Computed values

At the HSEsol level, Li2HF [No. 12] (remark: doubtful: it includes the strain energy of another functional's geometry) shows a mixing enthalpy with respect to Fm-3m LiF and Fm-3m LiH of 22.95 meV atom⁻¹.